* monoclinic Zr4AsTe5 in C2/m: r²SCAN+rVV10 principal EFG component Vzz at the As site -1.63 ×10²¹ V/m², EFG asymmetry parameter η at the As site 0.68, absolute value of the nuclear quadrupole coupling constant of arsenic 12.2 MHz, highest As NQR frequency 6.56 MHz
* rhombohedral AlSiTe in R-3m: r²SCAN+rVV10 energy separation between the two highest valence bands 0.84 eV